Calculated properties

| compound | space group | case | theory | result |
|---|---|---|---|---|
| rhombohedral AlBiF6 | No. 148 | - | r²SCAN | density 5.25 g/cm³; energy above competing phases 52 meV/atom; cohesive energy 4.58 eV/atom |
| crystal of MoTe2 with titanium doping of 10^16.5 per cm³, thermally annealed at 600 °C following 720 °C growth at anion share 1 under hydrogen at 10^−4 bar | - | - | VASP (PBEsol with hybrid band edges) | log10 of the holes per cm³ 16.42; supersaturation -0.675 eV |
| tetragonal TiHfSi2O8 | No. 119 | neutral titanium-on-silicon antisite (Ti_Si) (site 2 of 2), 36 atoms per supercell | GGA-PBE | mean outward shift of the defect site's first shell of neighbours 0.136 Å; largest shift of a host atom 0.155 Å |
| hexagonal Be5CuLi | No. 187 | - | r²SCAN | computed band gap 0.00 eV |